Calculated properties

crystal, space group, functional, result
AlZnAuSc, "F-43m, no. 216", r2SCAN meta-GGA, frequency of the lowest Γ-point optical mode (negative values denote imaginary frequencies) 104.1 cm^-1; electron mean free path at room temperature 5.334 nm
Ir3Hf, "Pm-3m, no. 221", r2SCAN meta-GGA, frequency of the lowest Γ-point optical mode (negative values denote imaginary frequencies) 131.7 cm^-1